MACE-MPA-0 (machine-learned potential) gives Ru2Ir3Ag [P4/mmm] a softest optical mode frequency at q = 0 (negative if unstable) of 66.49 cm⁻¹. PET-OMat-S (machine-learned potential) gives WRuCoNi [Pmmm, no. 47] ((001) in-plane biaxial strain of +3%, no out-of-plane cell relaxation) a softest optical mode frequency at q = 0 (negative if unstable) of 70.55 cm⁻¹. r2SCAN gives CdGa4Bi4Te [R3m] (+3% biaxial strain in the (11-20) plane) a softest optical mode frequency at q = 0 (negative if unstable) of 22.79 cm⁻¹. PBEsol gives ordered Ga0.25Al0.75N [P3m1, no. 156] (under 15 GPa) a softest optical mode frequency at q = 0 (negative if unstable) of 128.7 cm⁻¹, a mean phonon thermal conductivity κ_ph at a temperature of 300 K of 180.3 W/mK, an in-plane (⊥ c) lattice thermal conductivity at 300 K of 221.7 W/mK, a c-axis phonon thermal conductivity κ_ph at T = 300 K of 97.51 W/mK and an average lattice thermal conductivity of the isotopically pure crystal at 300 K of 188.8 W/mK. PBEsol gives BaZnTe2O7 [Ama2, no. 40] (under 5 GPa) a softest optical mode frequency at q = 0 (negative if unstable) of 61.67 cm⁻¹, a mean electronic dielectric constant ε_∞ of 4.570 and a direction-averaged n(0) of 2.138. PET-OMat-S+D3(BJ) (machine-learned potential) predicts that Sr4Te3 [R-3m, no. 166] (under 1 GPa) has a softest optical mode frequency at q = 0 (negative if unstable) of 42.01 cm⁻¹. PBEsol gives Ba4H4At3Cl [I4mm, no. 107] a softest optical mode frequency at q = 0 (negative if unstable) of 45.19 cm⁻¹, a mean electronic dielectric constant ε_∞ of 4.847, a direction-averaged n(0) of 2.201 and a refractive index difference n_e − n_o of 0.005. r2SCAN predicts that Au2Ni4In2BC [I4/mmm, no. 139] has a softest optical mode frequency at q = 0 (negative if unstable) of -60.23 cm⁻¹. r2SCAN gives KInCl3 [R3] (+0.5% biaxial strain in the (0001) plane) a softest optical mode frequency at q = 0 (negative if unstable) of 50.51 cm⁻¹, a mean electronic dielectric constant ε_∞ of 3.111 and a direction-averaged n(0) of 1.764. PET-OMat-S (machine-learned potential) predicts that SnSi4 [I-4m2] has a softest optical mode frequency at q = 0 (negative if unstable) of 61.46 cm⁻¹. rVV10 predicts that Mo3S5Se [R3, no. 146] has a softest optical mode frequency at q = 0 (negative if unstable) of 74.92 cm⁻¹. r2SCAN gives Ti4CO [P2/m] (on the lattice of Zr4CO) a softest optical mode frequency at q = 0 (negative if unstable) of 89.38 cm⁻¹.